* Al4GeO8 [C2/m, No. 12], Cl replacing O (Cl_O), 4i site, fractional coordinates 0.44, 0, 0.08, growth regime where this defect forms most readily: r²SCAN with HSE06 band edges energy of defect formation with the Fermi level at the gap centre 2.00 eV
* ZrTeSe4 [P2/m, No. 10], freestanding sheet, number of layers: 1: HSE06+D3 cleavage energy Ecl 0.23 J/m²
* strontium silver silicide SrAg2Si2 [I4/mmm, No. 139]: r²SCAN + SOC (remark: The undoped crystal's own electrons and holes change the coefficient by 10 μV/K or more up to 10²⁰ per cm³ at 300 K, up to 10²¹ at 600 K and up to 10²¹ at 900 K, and the second set's often at heavier doping and lower temperature too. Those values hang on the overlap, and on giving electrons and holes the same relaxation time. r2SCAN can close a real gap) intrinsic conductivity normalised by the relaxation time τ at 300 K 580 ×10¹⁸ per Ω m s, intrinsic conductivity normalised by the relaxation time τ at 600 K 580 ×10¹⁸ per Ω m s, intrinsic conductivity normalised by the relaxation time τ at 900 K 580 ×10¹⁸ per Ω m s
* niobium tungsten titanium carbide NbWTiC3 [Cm, No. 8]: r²SCAN formation energy -0.24 eV/atom
* titanium tungsten oxide Ti5WO13 [P-1, No. 2]: HSE εs 133.8
* Ga4PAs2Sb [Pmm2, No. 25]: DFT-LDA lowest zone-centre optic mode frequency (negative when imaginary) 55.53 cm-1
* intermetallic TiCuSn [P63mc, No. 186]: r²SCAN absolute local spin moment on Ti including SOC 0.43 μ_B
* rubidium iron gallium fluoride RbFeGaF6 [P312, No. 149]: GGA-PBEsol volume per atom 16.6 Å³ per atom